PBEsol run on LaNi2In2 (C2/m) finished: formation energy from the elements = -0.4 eV atom⁻¹
PBEsol run on ZnHfN2 (R-3m) finished: formation energy from the elements = -1.0 eV atom⁻¹
PBE run on EuO (Fm-3m) finished: formation energy from the elements = -2.8 eV atom⁻¹ [experimental value: formation enthalpy -592 kJ/mol (298 K)]
r2SCAN+rVV10 run on AgS2 (P-1) finished: formation energy from the elements = 0.0 eV atom⁻¹